First-principles data

Hg2TeSe (I-42d) was studied in r2SCAN+rVV10, where its percentage of solar radiation absorbed by an opaque slab equals 66 %, its daylight transmittance of a 10 nm film equals 38 %, its hyperbolic bandwidth equals 0.00 eV and its interband ε_2 averaged over 800–2500 nm equals 4.7.
hexagonal VSe2 (P6_3/mmc, no. 194) was studied in r2SCAN+rVV10, where its percentage of solar radiation absorbed by an opaque slab equals 59 %, its daylight transmittance of a 10 nm film equals 41 %, its hyperbolic bandwidth equals 0.00 eV and its interband ε_2 averaged over 800–2500 nm equals 11.
cubic Y3InC (Pm-3m, no. 221) was studied in DFT-r2SCAN, where its percentage of solar radiation absorbed by an opaque slab equals 55 %, its daylight transmittance of a 10 nm film equals 28 % and its interband ε_2 averaged over 800–2500 nm equals 16.
Within DFT-r2SCAN, CaAl2Ge2 (P-3m1) is found to have a percentage of solar radiation absorbed by an opaque slab of 57 %, a daylight transmittance of a 10 nm film of 25 %, a hyperbolic bandwidth of 0.00 eV and an interband ε_2 averaged over 800–2500 nm of 0.58.
Within DFT-r2SCAN, tetragonal Li4EuN2 (I4_1/amd, no. 141) is found to have a percentage of solar radiation absorbed by an opaque slab of 77 %, a daylight transmittance of a 10 nm film of 75 %, a hyperbolic bandwidth of 0.00 eV and an interband ε_2 averaged over 800–2500 nm of 5.5.